Within DFT-PBEsol, the (110) Mn₄FeNi₅ surface (space group No. 123) (7.7 Å thick film) is found to have an average DOS within approximately ±0.2 eV of the Fermi level of 0.781 states/eV per atom, a degree of spin polarisation around E_F of -31.91 % and a max. atomic spin moment m_s of 3.825 Bohr magnetons.

Within AM05, Zr₆WPt (space group No. 139) (P = 4.5 GPa) is found to have an average DOS within approximately ±0.2 eV of the Fermi level of 1.036 states/eV per atom.

the (100) Fr₂WOCl₅ surface (space group No. 107) (10.7 Å thick film) was studied in DFT-r2SCAN, where its average DOS within approximately ±0.2 eV of the Fermi level equals 0.545 states/eV per atom.

CaPtIn5 (space group P4/mmm) was studied in DFT-PBEsol, where its average DOS within approximately ±0.2 eV of the Fermi level equals 0.347 states/eV per atom.

A (100) slab of SrMnSi (approximately 10 Å thick, indexed in the ordered unit cell, with La on the outermost Sr sites) was studied in HSE12, where its average DOS within approximately ±0.2 eV of the Fermi level equals 0.354 states/eV per atom, its degree of spin polarisation around E_F equals -12.99 % and its max. atomic spin moment m_s equals 3.727 Bohr magnetons.

Within MS0, SrCuGe (space group No. 194) is found to have an average DOS within approximately ±0.2 eV of the Fermi level of 0.616 states/eV per atom.

Within rev-vdW-DF2, CuGe₂P₃ (space group No. 44) is found to have an average DOS within approximately ±0.2 eV of the Fermi level of 0.077 states/eV per atom.

Within OFR2, Co₃N₂ (space group No. 139) is found to have an average DOS within approximately ±0.2 eV of the Fermi level of 0.295 states/eV per atom, a degree of spin polarisation around E_F of -36.32 % and a max. atomic spin moment m_s of 1.008 Bohr magnetons.